Hf1 O8 Ta1 Ti2 [No. 12]
functional: MGGAC
remark: another spin order may be lower
total magnetic moment: 1.00 μB/formula unit

Ge3 Pb1 Se4 [No. 221]
functional: r2SCAN+rVV10
magnetic moment per formula unit: 0.00 μB

Ba1 Ga2 O10 Sc2 Sr3 [No. 40]
functional: r2SCAN meta-GGA
magnetic moment: 0.00 μB/formula unit

Fe6 Ga6 Ti1 [No. 71]
functional: r2SCAN meta-GGA
net magnetic moment: 13.79 μB per formula unit

Sc5NSe4 [I4/m]
functional: r2SCAN meta-GGA
total magnetic moment: 0.41 μB per formula unit

As1 Br1 Cl7 H1 [No. 2]
functional: r2SCAN+rVV10
total spin moment: 0.00 μB/formula unit

Ba2 Pt1 Te2 [No. 72]
functional: DFT (PBE)
net moment: 0.00 μB/formula unit

barium iron tantalate (Ba2FeTaO6) [No. 123]
functional: BLYP
remark: not the ground state
magnetic moment: 4.25 μB per formula unit

Co1 Mn1 Ni6 [No. 123]
functional: DFT (PBEsol)
total magnetic moment: 8.63 μB/formula unit

Al1 Co1 Rh1 [No. 47]
functional: WC
remark: another spin order may be lower
total spin moment: 2.03 μB per formula unit

Fe1 Pt1 Zr4 [No. 97]
functional: r2SCAN meta-GGA
magnetic moment per formula unit: 2.24 μB

Bi1 K1 Mg1 [No. 129]
functional: r2SCAN meta-GGA
total magnetic moment: 0.00 μB per formula unit

Se8 Ta1 V1 [No. 89]
functional: TPSS
remark: another spin order may be lower
magnetic moment: 0.65 μB per formula unit

Bi1 Ni2 [No. 51]
functional: r2SCAN+rVV10
remark: the magnetic order is undecided
net moment per formula unit: 1.4 μB

Fe7 Ru1 [No. 225]
functional: HSE12s
remark: another spin order may be lower
magnetic moment: 24.67 μB per formula unit

Mn2 Na4 O10 Rh1 Sc3 [No. 164]
functional: r2SCAN meta-GGA
remark: the magnetic order is undecided
magnetic moment: 7.05 μB/formula unit

ThAuSn [P63/mmc]
functional: r2SCAN meta-GGA
net magnetisation: 0.00 μB per formula unit

Hf4 N3 Pt1 [No. 194]
functional: DFT (PBEsol)
magnetic moment per formula unit: 0.00 μB

Fe1 Mn1 Sn4 [No. 97]
functional: HISS
remark: other calculations of this phase find no net moment
magnetic moment: 5.65 μB per formula unit

Au1 In2 Ni5 [No. 139]
functional: WC
total magnetic moment per formula unit: 0.38 μ_B

Cr1 Hf2 Rh1 [No. 123]
functional: r2SCAN+rVV10
total magnetic moment: 1.10 μB per formula unit

F3 Mn1 O3 V2 [No. 31]
functional: r2SCAN meta-GGA
remark: another spin order may be lower
magnetic moment: 8.00 μB per formula unit

Hf8 Mn1 Ni2 [No. 12]
functional: r2SCAN meta-GGA
magnetic moment: 0.00 μB/formula unit

B2 Os4 Re1 Ta1 W2 [No. 127]
functional: DFT (PBE)
net moment: 0.00 μB/formula unit

Co2 Si3 [No. 116]
functional: r2SCAN meta-GGA
magnetic moment per formula unit: 0.98 μB

Ti2Bi [I4/mmm]
functional: r2SCAN meta-GGA
total magnetic moment: 0.00 μB/formula unit

V2Mn3Si [R-3m]
functional: r2SCAN meta-GGA
remark: doubtful; another spin order may be lower
magnetic moment: 3.63 μB per formula unit

Al5 Li6 Nb1 O12 [No. 160]
functional: r2SCAN meta-GGA
total spin moment: 0.00 μB/formula unit

gadolinium niobate (GdNbO4) [No. 15]
functional: DD-PBE0
remark: other calculations of this phase find no net moment
total magnetic moment per formula unit: 7.00 μ_B

Ga2 Ge1 N4 Zn1 [No. 121]
functional: HSE06+D3
total spin moment: 0.00 μB per formula unit

NdRh3B [Pm-3m]
functional: r2SCAN meta-GGA
remark: 4f moments left out; the magnetic order is undecided
total spin moment: 0.62 μB/formula unit

Co2 Ni1 [No. 139]
functional: DFT (PBEsol)
net magnetic moment: 3.88 μB per formula unit